r²SCAN predicts that Y₃Rh₄As₄ [Immm] has an interband ε2 (0.5 eV) of 34, an interband ε2 (0.75 eV) of 28, an interband ε2 (1 eV) of 25, an interband ε2 (1.25 eV) of 20, an interband ε2 (1.5 eV) of 16 and an interband ε2 (2 eV) of 17.

r²SCAN gives Ti₃Nb₃GeSi₂ [P6̄2m] an interband ε2 (0.5 eV) of 69, an interband ε2 (0.75 eV) of 41, an interband ε2 (1 eV) of 36, an interband ε2 (1.25 eV) of 28, an interband ε2 (1.5 eV) of 35 and an interband ε2 (2 eV) of 29.

r²SCAN predicts that YScCu₃ [Cmcm] has an interband ε2 (0.5 eV) of 105, an interband ε2 (0.75 eV) of 71, an interband ε2 (1 eV) of 51, an interband ε2 (1.25 eV) of 31, an interband ε2 (1.5 eV) of 19 and an interband ε2 (2 eV) of 8.6.

r²SCAN gives BaLaAl2Ge [Cmcm] an interband ε2 (0.5 eV) of 31, an interband ε2 (0.75 eV) of 22, an interband ε2 (1 eV) of 16, an interband ε2 (1.25 eV) of 17, an interband ε2 (1.5 eV) of 16 and an interband ε2 (2 eV) of 16.

r²SCAN gives CaNi [Pnma] an interband ε2 (0.5 eV) of 47, an interband ε2 (0.75 eV) of 32, an interband ε2 (1 eV) of 21, an interband ε2 (1.25 eV) of 23, an interband ε2 (1.5 eV) of 19 and an interband ε2 (2 eV) of 15.

r²SCAN gives Pd₆Au₅Zn [Cmmm] an interband ε2 (3 eV) of 9.6 and an interband ε2 (5 eV) of 4.6.

r²SCAN predicts that SrAgAu10 [Pmmm] has an interband ε2 (3 eV) of 8.2 and an interband ε2 (5 eV) of 4.7.

r²SCAN gives MgAu2ZnGa [P3m1] an interband ε2 (0.5 eV) of 7.5, an interband ε2 (0.75 eV) of 13, an interband ε2 (1 eV) of 11, an interband ε2 (1.25 eV) of 16, an interband ε2 (1.5 eV) of 23 and an interband ε2 (2 eV) of 25.

r²SCAN gives SrPd₂Al₂ [I4/mmm] an interband ε2 (3 eV) of 4.1 and an interband ε2 (5 eV) of 3.5.

r²SCAN gives LaY₂Si₄ [Immm] an interband ε2 (0.5 eV) of 48, an interband ε2 (0.75 eV) of 30, an interband ε2 (1 eV) of 24, an interband ε2 (1.25 eV) of 27, an interband ε2 (1.5 eV) of 27 and an interband ε2 (2 eV) of 16.

r²SCAN gives SrCa2PdPt8 [R-3m] an interband ε2 (0.5 eV) of 76, an interband ε2 (0.75 eV) of 47, an interband ε2 (1 eV) of 44, an interband ε2 (1.25 eV) of 36, an interband ε2 (1.5 eV) of 36 and an interband ε2 (2 eV) of 22.

r2SCAN+rVV10 predicts that Pd3SnTe [Pmmn] has an interband ε2 (0.5 eV) of 65, an interband ε2 (0.75 eV) of 38, an interband ε2 (1 eV) of 41, an interband ε2 (1.25 eV) of 37, an interband ε2 (1.5 eV) of 30 and an interband ε2 (2 eV) of 16.

r2SCAN+rVV10 gives Y2AsTe [P63/mmc] an interband ε2 (3 eV) of 7.4 and an interband ε2 (5 eV) of 9.7.

r²SCAN predicts that ScPt4Zn3 [I4/mmm] has an interband ε2 (0.5 eV) of 31, an interband ε2 (0.75 eV) of 42, an interband ε2 (1 eV) of 39, an interband ε2 (1.25 eV) of 36, an interband ε2 (1.5 eV) of 33 and an interband ε2 (2 eV) of 23.

r²SCAN gives CaAg₂Sn₂ [I4/mmm] an interband ε2 (3 eV) of 10 and an interband ε2 (5 eV) of 5.7.

r²SCAN gives Y₂CuZn₁₆ [R3m] an interband ε2 (3 eV) of 21 and an interband ε2 (5 eV) of 6.0.

r²SCAN predicts that Ba₂Rh₃InSn₄ [P4̄m2] has an interband ε2 (3 eV) of 7.5 and an interband ε2 (5 eV) of 7.1.

r²SCAN gives CoNi6Rh [P4/mmm] an interband ε2 (3 eV) of 13 and an interband ε2 (5 eV) of 4.4.

r²SCAN gives Ca₄PtAgAu₂ [R3̄m] an interband ε2 (0.5 eV) of 33, an interband ε2 (0.75 eV) of 8.6, an interband ε2 (1 eV) of 4.9, an interband ε2 (1.25 eV) of 7.1, an interband ε2 (1.5 eV) of 9.6 and an interband ε2 (2 eV) of 14.

r²SCAN gives Y₂MgRh₄Ge₃ [P4̄m2] an interband ε2 (3 eV) of 10 and an interband ε2 (5 eV) of 6.2.

r²SCAN gives Gd3AlO [Pm-3m] an interband ε2 (0.5 eV) of 36, an interband ε2 (0.75 eV) of 36, an interband ε2 (1 eV) of 26, an interband ε2 (1.25 eV) of 26, an interband ε2 (1.5 eV) of 28 and an interband ε2 (2 eV) of 20.

r²SCAN predicts that Ca₅Pt₂Au [I4/mcm] has an interband ε2 (3 eV) of 4.8 and an interband ε2 (5 eV) of 4.6.

r2SCAN+rVV10 predicts that NaTa₂Te₄ [C2/m] has an interband ε2 (0.5 eV) of 8.7, an interband ε2 (0.75 eV) of 15, an interband ε2 (1 eV) of 14, an interband ε2 (1.25 eV) of 6.8, an interband ε2 (1.5 eV) of 7.1 and an interband ε2 (2 eV) of 7.2.

r²SCAN predicts that ordered Mg₀.₅Zn₀.₅Ga₂ [Pmmm] has an interband ε2 (0.5 eV) of 112, an interband ε2 (0.75 eV) of 77, an interband ε2 (1 eV) of 70, an interband ε2 (1.25 eV) of 55, an interband ε2 (1.5 eV) of 39 and an interband ε2 (2 eV) of 27.

r²SCAN predicts that YMg₂Au₄Zn [R3̄m] has an interband ε2 (0.5 eV) of 79, an interband ε2 (0.75 eV) of 44, an interband ε2 (1 eV) of 36, an interband ε2 (1.25 eV) of 36, an interband ε2 (1.5 eV) of 28 and an interband ε2 (2 eV) of 16.

r²SCAN gives Sc₄AsSe₄ [I4/m] an interband ε2 (3 eV) of 6.0 and an interband ε2 (5 eV) of 8.2.

r²SCAN gives In3GaSn [P21/m] an interband ε2 (3 eV) of 6.9 and an interband ε2 (5 eV) of 1.5.

r2SCAN+rVV10 gives Ba₂Ag₃InBi₄ [P4̄m2] an interband ε2 (3 eV) of 13 and an interband ε2 (5 eV) of 5.6.

r²SCAN predicts that Pd₂P [Pnma] has an interband ε2 (3 eV) of 10 and an interband ε2 (5 eV) of 7.0.

r²SCAN predicts that Ti₃TaN [Pm3̄m] has an interband ε2 (0.5 eV) of 23, an interband ε2 (0.75 eV) of 37, an interband ε2 (1 eV) of 34, an interband ε2 (1.25 eV) of 36, an interband ε2 (1.5 eV) of 34 and an interband ε2 (2 eV) of 22.

r²SCAN gives TiCuSn [I4/mmm] an interband ε2 (0.5 eV) of 33, an interband ε2 (0.75 eV) of 23, an interband ε2 (1 eV) of 24, an interband ε2 (1.25 eV) of 28, an interband ε2 (1.5 eV) of 28 and an interband ε2 (2 eV) of 18.

r²SCAN gives Y3Hf3CoTe2 [P-62m] an interband ε2 (3 eV) of 14 and an interband ε2 (5 eV) of 9.0.